Simulation summary

When Zr(Sc) in Sc4SeS5 (C2/m) (site 4i at 0.18 0 0.12) is calculated with r²SCAN with HSE06 band edges (remark: Its formation energy is below zero at every Fermi level, so either the crystal takes up this defect in bulk, or a competing phase that would limit it isn't listed), the ε(+/0) − E_v is 0.97 eV and the E_c − ε(+/0) is 0.02 eV.